Computed values

[PBEsol] Mo6Co7 [R-3m]: unit-cell volume (hexagonal axes) = 478.1 Å³, number of formula units Z = 3
[r2SCAN+rVV10] CdMgCaTe3 [Cc]: unit-cell volume (Z = 4) = 886.1 Å³
[PBEsol] HfBaSb2O8 [C2/m]: unit-cell volume = 406.6 Å³, number of atoms in the cell = 24
[TM] OsGe [P2_13]: unit-cell volume = 115.4 Å³, number of atoms in the cell = 8
[r2SCAN] La3As2S [Immm]: unit-cell volume = 340.5 Å³, number of formula units Z = 2, volume per atom = 28.38 Å³
[HSE06] Ta7LuO19 [P-6c2]: unit-cell volume = 659.9 Å³, number of formula units Z = 2
[MACE-MPA-0 (machine-learned potential)] CdMg5O6 [Cm]: unit-cell volume = 289.2 Å³, number of atoms in the cell = 24
[r2SCAN+rVV10] TlK4I5 [I4/mmm]: unit-cell volume = 855.6 Å³, number of atoms in the cell = 20, volume per atom = 42.78 Å³
[r2SCAN] melanothallite (Cu2OCl2): unit-cell volume = 706.0 Å³, number of formula units Z = 8, volume per atom = 17.65 Å³
[LDA] Ga4NP2As [P-4m2]: unit-cell volume (Z = 1) = 142.6 Å³
[PBEsol] GaSr2SbO6 [Fm-3m]: unit-cell volume = 489.6 Å³, number of atoms in the cell = 40, volume per atom = 12.24 Å³
[r2SCAN] In2AuPd5 [I4/mmm]: unit-cell volume (16 atoms) = 261.1 Å³